At the r²SCAN level, Rh6FeMo in P4/mmm, #123 shows a unit-cell volume of 110.2 Å³ and a number of atoms in the cell of 8.
At the EAM (force field) level, NiTa5 in Cmmm, #65 shows a cell volume of 202.2 Å³, a number of formula units Z of 2 and a volume per atom of 16.85 Å³.
According to PET-OMat-S (machine-learned potential), GeP2Te4 in I-4m2, #119 has a unit-cell volume (Z = 2) of 372.5 Å³.
At the GGA-PBEsol level, Ru2W3NbC3 in P3m1, #156 shows a cell volume (Z = 1) of 111.0 Å³ and a volume per atom of 12.33 Å³.
At the r2SCAN+rVV10 level, Hg2MgS3 in Cmc2_1, #36 shows a unit cell volume of 587.8 Å³ and a number of formula units Z of 4.
At the PET-OMat-S (machine-learned potential) level, Tm2O2Te in P-3m1, #164 (remark: doubtful: it relaxed to a cell whose proportions differ from the given one's by over 8%) shows a unit cell volume (5 atoms) of 91.86 Å³.
According to GGA-PBE, rock-salt LaAs has a unit-cell volume (8 atoms) of 238.0 Å³.
At the r²SCAN level, Pb2GeSiO8 in C2/m, #12 shows a unit cell volume of 267.2 Å³ and a number of atoms in the cell of 24.
At the GGA-PBEsol level, HfN in P6_3/mmc, #194 shows a cell volume V (Z = 2) of 45.75 Å³.
At the r2SCAN+rVV10 level, Li2Ba2AgAsTe2 in P63/mmc shows a unit cell volume (Z = 2) of 469.1 Å³.
At the r²SCAN level, Na7CN2 in P4/mmm, #123 shows a unit cell volume (10 atoms) of 241.2 Å³.
At the HSE level, hcp Hf shows a volume of the conventional unit cell of 45.50 Å³ and a number of atoms in the cell of 2.
According to r²SCAN, MgO in P6_3/mmc, #194 has a unit cell volume (16 atoms) of 149.9 Å³ and a volume per atom of 9.370 Å³.
According to r²SCAN, Y5AuZn2 in I4/mcm has a unit cell volume (32 atoms) of 819.5 Å³.
According to r²SCAN, kusachiite (CuBi2O4) has a volume of the unit cell (28 atoms) of 422.2 Å³.
According to r²SCAN, Be3Cr in P6_3/mmc, #194 has a unit cell volume (8 atoms) of 72.88 Å³.
According to LDA, NbZrCN in P4/mmm has a unit cell volume of 45.08 Å³ and a number of formula units Z of 1.
According to EAM (force field), body-centered cubic Ta has a unit cell volume (2 atoms) of 36.02 Å³ and a volume per atom of 18.01 Å³.
According to PET-MAD-S 1.6 (machine-learned potential), BiNaTe2 in R-3m, #166 has a unit cell volume (hexagonal axes) of 397.2 Å³ and a number of atoms in the cell of 12.
At the GGA-PBEsol level, Au12WMg3 in P4/mmm, #123 shows a unit-cell volume (16 atoms) of 270.4 Å³.
At the r²SCAN level, Y2TiGeO7 in Cm shows a unit-cell volume of 317.0 Å³ and a number of atoms in the cell of 22.
At the AM05 level, WTiN in Cm, #8 shows a unit cell volume (Z = 6) of 213.6 Å³ and a volume per atom of 11.87 Å³.
According to r²SCAN, NiLa2Sb2 in P6_3/mmc, #194 has a unit cell volume of 281.6 Å³ and a number of atoms in the cell of 10.
At the r²SCAN level, Co2NiGe7 in I4/mmm shows a unit cell volume (Z = 4) of 589.6 Å³.
At the r2SCAN+SOC level, Ge3Si in Pmma shows a unit cell volume of 176.3 Å³ and a number of formula units Z of 2.
At the r²SCAN level, W2N3 in R-3m shows a cell volume (hexagonal axes, Z = 3) of 168.3 Å³.
According to GGA-PBEsol, Ga4P2AsSb in P3m1, #156 has a cell volume of 181.7 Å³ and a number of formula units Z of 1.
According to r²SCAN, AlMnNaO4 in Pmmn, #59 has a unit cell volume (28 atoms) of 308.0 Å³.
According to SCAN, AuPt6Sb in Fm-3m, #225 has a unit cell volume of 502.4 Å³ and a number of formula units Z of 4.
At the LDA level, LiTlSe2 in I-42d shows a unit cell volume (16 atoms) of 411.2 Å³ and a volume per atom of 25.70 Å³.
At the LDA level, Hg2SeTe in R3m, #160 shows a cell volume (hexagonal axes) of 743.4 Å³ and a number of formula units Z of 6.
At the PBE+D3(BJ) level, In8Te2Se3S3 in P3m1 shows a unit cell volume of 466.1 Å³ and a number of atoms in the cell of 16.